1. trigonal TcTlKBr$_{6}$ (space group No. 163): r2SCAN+rVV10 average electron effective mass 7.80 m₀
2. Fr2HBr (space group R-3m): r2SCAN+rVV10 Fr–H nearest-neighbor distance 3.28 Å, Fr–Br nearest-neighbor distance 3.64 Å
3. orthorhombic Ag$_{5}$CuMg$_{6}$ (space group No. 65): r²SCAN λ$_{dip}$ (reflectance) 650 nm, reflectance at the dip 66 %
4. inverse perovskite InSc$_{3}$N, (110) surface, outermost layer half a plane of Sc, subsurface ScInN: r²SCAN azimuthally averaged tensile surface stress 1.1 N/m
5. cubic PuPa$_{3}$O$_{8}$ (space group No. 221): r2SCAN+U N(E$_{F}$) 0.38 per eV per atom
6. AgAlGeTe4 (space group I-4): r2SCAN+rVV10 average on-site force constant of Ag 52 N/m, average on-site force constant of Al 129 N/m, average on-site force constant of Ge 163 N/m, average on-site force constant of Te 108 N/m
7. tetragonal W$_{5}$GeSi$_{9}$ (space group No. 107), $\mathrm{Nb_{W}}$ (site 1 of 5), Nb doping level: 5%: r2SCAN+SOC average DOS within approximately ±0.4 eV of the Fermi level 0.143 states/eV per atom
8. non-crystalline Fe$_{0.71}$B$_{0.22}$Mo$_{0.07}$: r²SCAN (remark: a learned potential made the glass) ρ 7.536 g/cm^3, ⟨CN⟩ 12.095, bond length (mean) 2.488 Å, E$_{form}$ 0.042 eV/atom